Computed values

r2SCAN meta-GGA gives BaZrGe<sub>2</sub>O<sub>7</sub> (C2, No. 5) a B/G of 2.17, a P-wave velocity V<sub>P</sub> of 5.92 km/s, a speed of sound (transverse waves) of 3.16 km/s, a Debye velocity of 3.53 km/s, a Debye temperature (Θ<sub>D</sub>) of 431 K and a minimum lattice thermal conductivity of 1.1 W/m·K.

DFT (PBEsol) predicts that FeB<sub>2</sub> (P6<sub>3</sub>/mmc, No. 194) has an electronic density of states near the Fermi level (within about 0.2 eV) of 0.460 states/eV per atom.

HSE06 hybrid DFT gives Tl<sub>4</sub>SiSe<sub>4</sub> (C2/c, No. 15) a calculated E<sub>g</sub> of 1.74 eV. When Tl4SiSe4 (phase not stated) is measured, the band gap is 1.7 eV.

r2SCAN meta-GGA gives Ba3Ag4Ge4 (Immm) an elastic constant C<sub>44</sub> of 23.9 GPa, an elastic constant C<sub>55</sub> of 27.9 GPa and an elastic constant C<sub>66</sub> of 23.0 GPa.

r2SCAN+rVV10 gives Sr<sub>2</sub>Ca<sub>2</sub>As<sub>2</sub>O (I4/mmm, No. 139) an average self-force constant of Sr of 68 N/m, an average self-force constant of Ca of 114 N/m, an average self-force constant of As of 79 N/m and an average self-force constant of O of 121 N/m.

r2SCAN meta-GGA predicts that W<sub>3</sub>CrB<sub>3</sub> (Cmcm, No. 63) has an average interband ε₂ between 800 and 2500 nm of 63.

r2SCAN+rVV10 gives Sb<sub>4</sub>O<sub>2</sub>S<sub>3</sub> (P-1, No. 2) a ΔE<sub>hull</sub> of 100 meV per atom, a cohesive energy (E<sub>coh</sub>) of 3.52 eV per atom, a ρ of 4.75 g/cm^3 and a spin-orbit-corrected formation energy per atom of -0.608 eV per atom.

r2SCAN meta-GGA gives Y4RhAl12 (Im-3m) an interband imaginary permittivity ε″ at 0.5 eV of 74, an interband imaginary permittivity ε″ at 0.75 eV of 48, an interband imaginary permittivity ε″ at 1 eV of 43, an interband imaginary permittivity ε″ at 1.25 eV of 35, an interband imaginary permittivity ε″ at 1.5 eV of 27 and an interband imaginary permittivity ε″ at 2 eV of 24.

r2SCAN+rVV10 with HSE06 band edges predicts that Ca<sub>La</sub> in alpha-La<sub>2</sub>S<sub>3</sub> (4c site (0.14, 0.25, 0.2), most favorable growth conditions for this defect) (remark: further charges may be stable) has an energy of defect formation with the Fermi level at the gap centre of 0.87 eV.

r2SCAN+rVV10 gives La4AsS3 (I4/mmm) a DOS(E<sub>F</sub>) of 0.49 per eV per atom.

HSE06+D3 gives HgInTeI (P3m1) (+0.8% biaxial strain in the (0001) plane) a cell parameter a of 4.372 Å, a lattice constant c of 9.105 Å, a ρ of 6.278 g/cm^3, an average nearest-neighbor distance of 2.801 Å, a minimum first-shell distance around In of 2.671 Å and a largest In–ligand distance in the first coordination shell of 2.846 Å.

r2SCAN meta-GGA predicts that LaVO4 (P4/nbm) (at 300 K) has a lattice thermal conductivity (k<sub>L</sub>) of 6.2 W/m·K, a lattice contribution to thermal conductivity in the isotopically pure limit of 6.2 W/m·K, a lattice thermal conductivity of a polycrystal with 100 nm grains of 4.7 W/m·K, a lattice contribution to the thermal diffusivity of 2.6 mm²/s, a C<sub>V</sub>/V of 2.35 MJ/(m³ K) and a C<sub>v</sub>-weighted anharmonic phonon linewidth as % of frequency of 2.3.

HSE06 with r2SCAN's spin-orbit shift predicts that BiClTe/In2Se3-tet bilayer has a calculated energy gap of the bottom layer of 1.50 eV.

HSE06 hybrid DFT gives Zn<sub>2</sub>Si (P-3m1, No. 164) (remark: doubtful: it includes the strain energy of another functional's geometry) an enthalpy of formation of 0.26 eV per atom.

r2SCAN meta-GGA gives YSb on CdSe(0001) an interfacial energy per unit area (γ<sub>int</sub>) of -1.18 J/m2.

r2SCAN meta-GGA gives Sc<sub>6</sub>Ga<sub>2</sub>C (Fm-3m, No. 225) an absorption cross section per particle volume (C<sub>abs</sub>/V) for a small sphere immersed in water, 400 to 700 nm of 16 μm²/μm³ and an absorption cross section per particle volume (C<sub>abs</sub>/V) for a small sphere immersed in water, 700 to 1350 nm of 4.8 μm²/μm³.

DFT (PBEsol) predicts that Au<sub>4</sub>Si (I-42m, No. 121) has an electronic density of states near the Fermi level (within about 0.2 eV) of 0.127 states/eV per atom.

r2SCAN+SOC gives CdMgPtSb (F-43m, No. 216) an electronic density of states near the Fermi level (within about 0.2 eV) of 0.535 states/eV per atom and a mean Fermi velocity ⟨v<sub>F</sub>⟩ of 6.409 10⁵ m/s.

r2SCAN+U gives MgMnF<sub>6</sub> (R-3, No. 148) a bulk modulus B of 32 GPa.

r2SCAN+rVV10 with HSE06 band edges predicts that S on Cd's site in MgCd4S5 (R3m) (site 3a at 0 0 0.4, in the growth that favours it most) has an E<sub>f</sub>(q = +2, E<sub>F</sub> = E<sub>VBM</sub>) of 1.35 eV, an E<sub>f</sub>(q = +1, E<sub>F</sub> = E<sub>VBM</sub>) of 1.49 eV, an E<sub>f</sub>(q = 0, E<sub>F</sub> = E<sub>VBM</sub>) of 2.09 eV, an E<sub>f</sub>(q = -1, E<sub>F</sub> = E<sub>VBM</sub>) of 3.83 eV and an E<sub>f</sub>(q = -2, E<sub>F</sub> = E<sub>VBM</sub>) of 5.31 eV.

r2SCAN meta-GGA predicts that CuZn<sub>3</sub> (Pmmn, No. 59) has a DOS(E<sub>F</sub>) of 0.21 per eV per atom.

r2SCAN meta-GGA gives CdSiAsP (I2<sub>1</sub>2<sub>1</sub>2<sub>1</sub>, No. 24) a static dielectric constant κ of 12.9.

HSE06 hybrid DFT predicts that wurtzite CdS (P6<sub>3</sub>mc, No. 186) (+1% [1-100] uniaxial strain, lateral dimensions fixed) has an average nearest-neighbor distance of 2.558 Å, a minimum first-shell distance around S of 2.558 Å and a largest S–ligand distance in the first coordination shell of 2.563 Å.

r2SCAN+U predicts that CaBi<sub>2</sub>MnO<sub>6</sub> (R3, No. 146) has an AFM–PM transition temperature T<sub>N</sub> of 3.3 K, a MFA critical temperature T<sub>c</sub> of 6.1 K, a paramagnetic Curie temperature θ<sub>p</sub> of -11 K, an energy span of the magnon dispersion of 1.7 meV, a maximum magnon velocity of 1.1 km/s and a minimum magnon velocity v<sub>min</sub> of 0.41 km/s.

r2SCAN meta-GGA gives YAu4Bi (P6/mmm) a 4d orbital population per Y atom (occupied states) of 2.2, a centre of gravity of the occupied Y 4d states with respect to the Fermi energy of -3.16 eV, a 5d orbital population per Au atom (occupied states) of 9.7, a centre of gravity of the occupied Au 5d states with respect to the Fermi energy of -4.48 eV, a 6s orbital population per Bi atom (occupied states) of 1.9 and a centre of gravity of the occupied Bi 6s states with respect to the Fermi energy of -11.23 eV.

r2SCAN meta-GGA gives BaGa<sub>2</sub>Sn<sub>4</sub> (Cmmm, No. 65) a V<sub>zz</sub> at the Ba nucleus of 4.18 ×10²¹ V/m², a η<sub>Q</sub>(Ba) of 0.82, a magnitude of C<sub>Q</sub>(Ba) of 23.8 MHz, a highest NQR transition frequency for Ba of 13.2 MHz, a V<sub>zz</sub> at the Ga nucleus of 3.44 ×10²¹ V/m² and a η<sub>Q</sub>(Ga) of 0.72.

PBEsol+SOC predicts that BaAu5 (P6/mmm) has a dimensionless electron–phonon coupling (EPC) strength λ of 0.47, a relative contribution of the three lowest phonon branches to λ of 34 %, a superconducting critical temperature T<sub>c</sub> of 0.38 K, an anisotropic superconducting transition temperature of 0.43 K, a McMillan T<sub>c</sub> of 0.44 K and a Tc (Allen-Dynes) of 0.45 K. Experiment gives BaAu5 (P6/mmm) a superconducting temperature of 0.7 K.

r2SCAN meta-GGA gives the Mn<sub>Ga</sub>-Si<sub>Ga</sub> associate in wurtzite GaN (P6<sub>3</sub>mc, No. 186) an ε(2+/1+) − E<sub>v</sub> of 0.35 eV and an ε(1+/0) − E<sub>v</sub> of 1.02 eV.

r2SCAN+rVV10 predicts that C<sub>14</sub>H<sub>24</sub>Cu<sub>2</sub>O<sub>22</sub> (P-1, No. 2) has a J<sub>s</sub> of 0.046 T.

HSE06 hybrid DFT predicts that Au<sub>5</sub>Ag<sub>4</sub> (I4/mmm, No. 139) (remark: doubtful: it includes the strain energy of another functional's geometry) has an enthalpy of formation of -0.05 eV per atom.

r2SCAN meta-GGA gives CaNi<sub>4</sub>As<sub>2</sub> (R-3m, No. 166) an unscreened plasma frequency of 3.89 eV, a v<sub>F</sub>,rms of 3.66 ×10⁵ m/s, an interconnect figure of merit ρλ of 13.1 ×10⁻¹⁶ Ω m², an ω<sub>p</sub>,min of 1.25 eV, a highest plasma frequency ω<sub>p</sub> in any direction of 4.68 eV and a product of bulk resistivity and mean free path (ρ<sub>0λ</sub>) along the optimal axis of 9.31 ×10⁻¹⁶ Ω m².

r2SCAN meta-GGA predicts that SrPd<sub>2</sub>AsP (I4/mmm, No. 139) has a V<sub>zz</sub> at the Sr nucleus of -0.87 ×10²¹ V/m², a η<sub>Q</sub>(Sr) of 0.00, a magnitude of C<sub>Q</sub>(Sr) of 6.40 MHz, a highest NQR transition frequency for Sr of 1.07 MHz, a V<sub>zz</sub> at the As nucleus of 9.11 ×10²¹ V/m² and a η<sub>Q</sub>(As) of 0.00.